Simulation summary

NbIr [P4/mmm] / GGA-PBEsol / bulk modulus: 283 GPa; vs measured: bulk modulus 301 GPa (CuAu type)
tetragonal WO3 [P4/ncc] / r²SCAN / density: 7.11 g/cm³ / energy above competing phases: 5 meV/atom / cohesive energy: 6.43 eV/atom; vs measured: WO3 (P21/c): density 7.16 g/cm³ (specific gravity), cohesive energy 2439.8 kJ/mol, or 6.3217 eV per atom (standard enthalpy of atomisation at 298 K)
Cu₂PdO₂ [Cmmm, no. 65] / HSE06 / net moment: 0.0 μB/atom
WSSe [P3m1, no. 156], nanosheet, 1L / PET-OMat-S+D3(BJ) (machine-learned potential) / cleavage energy: 0.6 J/m2
Ba₃MnO₄ [R-3c, no. 167] / r2SCAN+rVV10 / density: 5.91 g/cm³ / cohesive energy: 5.28 eV/atom
KMgFe₄As₄ [P4/mmm, no. 123], double counting: fixed, kelvin: 600 / PBEsol+DMFT at 600 K with a fixed double counting / magnetic ions' share of the states at the poorer edge of the gap by DMFT, taken as 0 if there is no gap or a wide band sets it: 0.0 %
Rh₂IrPtAl₄ [P4/mmm, no. 123] / r²SCAN / density: 10.74 g/cm³ / energy above competing phases: 45 meV/atom / cohesive energy: 5.83 eV/atom / states at Fermi level: 0.35 per eV per atom
In₂AlP₂As [P3m1, no. 156] / GGA-PBEsol / mean electron mass: 0.07 m_e
Th2O3Te [P4/nmm] / r²SCAN / energy of formation: -3.5 eV/atom
Er₇Si₂Po₂ [Imm2, no. 44] / r²SCAN / density: 9.19 g/cm³ / energy above competing phases: 58 meV/atom / states at Fermi level: 0.51 per eV per atom
Cd₃HgSe₂Te₂ [P3m1, no. 156] / GGA-PBE / calculated band gap: 0.0 eV
Cs₂SnI₆ [Fm-3m, no. 225] / r²SCAN / density: 4.59 g/cm³ / energy above competing phases: -43 meV/atom / cohesive energy: 2.43 eV/atom
Sn3NBr3 [P-6] / r2SCAN+rVV10 / density: 4.62 g/cm³ / energy above competing phases: 143 meV/atom / cohesive energy: 3.20 eV/atom
LaFe3Si2 [Imma] / GGA-PBE / largest atomic moment: 1.42 μB / magnetisation: 0.40 T / size of the spin polarisation at Fermi level: 79 % / lead of parallel spins over the best other order: 9 meV per magnetic atom
Tl₂MgZrS₄ [C2/c, no. 15] / r²SCAN / hole mass in the heaviest direction: 0.85 mₑ / holes' distance to the next band at their edge: 0.99 eV / electrons' least distance to the next band, among the states near their edge: 0.00 eV / holes' least distance to the next band, among the states near their edge: 0.88 eV / mean mass of the heavier carrier: 0.91 mₑ
rock salt PbSe [Fm-3m, no. 225] / GGA-PBE / calculated band gap: 0.2 eV; vs measured: band gap 0.27 eV (halite)
ferroelectric LiTaO₃ / r²SCAN / static permittivity: 37; vs measured: static permittivity 43 (298 K)
B1 PbS, P = 3 GPa / GGA-PBEsol / bulk modulus: 73 GPa; vs measured: PbS (galena, Fm-3m) at ambient pressure: bulk modulus 58.6 GPa (298 K, adiabatic, from single-crystal constants)
MgVO2 [R-3m] / r2SCAN+rVV10 / density: 4.71 g/cm³ / cohesive energy: 5.76 eV/atom
AlCu [R-3m, no. 166] / MACE-MPA-0 (machine-learned potential) / energy of formation: -0.1 eV/atom; vs measured: AlCu (C2/m): formation enthalpy -9.8 kcal/mol (298 K)
Zr₂VAs₂ [P4/nmm, no. 129] / r2SCAN+rVV10 / volume: 18 Å³/atom
tetragonal BiOI / HSE06 / calculated least direct gap: 2.64 eV; vs measured: smallest direct gap 1.94 eV (298 K, optical absorption)
TlSrI₃ [R-3, no. 148] / HSE06 / calculated least direct gap: 4.09 eV / calculated band gap with spin-orbit coupling: 3.72 eV
P, oxygen at a substitutional site in a sheet, +0.8% in-plane biaxial strain, 1 in 32 substituted / GGA-PBE / lattice constant a: 3.326 Å / lattice constant b: 4.660 Å / height between the outermost atoms: 2.549 Å / mean distance from the doped site to its 3 nearest neighbours: 2.167 Å / change in area per atom: 0.000 %